DFT results

With r²SCAN, we obtain for Cd₃(SeO₃)₂(SeO₄) in #4 a Se–O nearest-neighbor distance of 1.64 Å and a Cd–O nearest-neighbor distance of 2.16 Å.

With r²SCAN, we obtain for Sc3AlC4 in Immm a distance between nearest carbon atoms of 1.45 Å, an Al–C nearest-neighbor distance of 2.14 Å and a Sc–C nearest-neighbor distance of 2.33 Å.

Calculations on Ba₂PbAs₂O₆ in #166 with r²SCAN yield an As–O nearest-neighbor distance of 1.76 Å, a Pb–O nearest-neighbor distance of 2.57 Å and a Ba–O nearest-neighbor distance of 2.77 Å.

With r²SCAN, we obtain for Ta₄AuC₂S in #187 a Ta–C nearest-neighbor distance of 2.17 Å, a Ta–S nearest-neighbor distance of 2.57 Å and a Ta–Au nearest-neighbor distance of 2.88 Å.

With r²SCAN, we obtain for Ag₂GeSbS₄ in #31 a Ge–S nearest-neighbor distance of 2.20 Å, a Sb–S nearest-neighbor distance of 2.51 Å and an Ag–S nearest-neighbor distance of 2.54 Å.

With r2SCAN+rVV10, we obtain for Ag₂SnTeSe₂ in #36 a Sn–Se nearest-neighbor distance of 2.52 Å, an Ag–Se nearest-neighbor distance of 2.62 Å and an Ag–Te nearest-neighbor distance of 2.80 Å.

Calculations on ScPdAg₂ in #59 with r²SCAN yield a distance between nearest silver atoms of 2.72 Å and a Sc–Pd nearest-neighbor distance of 2.75 Å.

With r²SCAN, we obtain for zinc-blende GaN in F-43m a Ga–N nearest-neighbor distance of 1.95 Å.

Calculations on ScNbB₃ in #63 with r²SCAN yield a distance between nearest boron atoms of 1.80 Å, a Nb–B nearest-neighbor distance of 2.43 Å and a Sc–B nearest-neighbor distance of 2.49 Å.

With r²SCAN, we obtain for BaIn₄ in #2 a distance between nearest indium atoms of 2.94 Å and a Ba–In nearest-neighbor distance of 3.55 Å.

With r2SCAN+rVV10, we obtain for PbPmInBr₆ in #163 a Pm–Br nearest-neighbor distance of 2.88 Å, a Pb–Br nearest-neighbor distance of 3.02 Å and an In–Br nearest-neighbor distance of 3.24 Å.

Calculations on SrCa₆Sn₃N₂ in #65 with r²SCAN yield a Ca–N nearest-neighbor distance of 2.25 Å, a Sr–N nearest-neighbor distance of 2.66 Å, a distance between nearest tin atoms of 3.13 Å and a Ca–Sn nearest-neighbor distance of 3.34 Å.